* B1 LiF, +1% biaxial strain in the (111) plane: PBEsol E(ε) − E(0) 0.413 meV atom⁻¹, ⟨σ_∥⟩ (tension positive) 1.690 GPa
* zinc blende GaAs (space group F-43m), -1.5% biaxial strain in the (111) plane: GFN1-xTB (tight binding) E(ε) − E(0) 3.915 meV atom⁻¹, ⟨σ_∥⟩ (tension positive) -1.801 GPa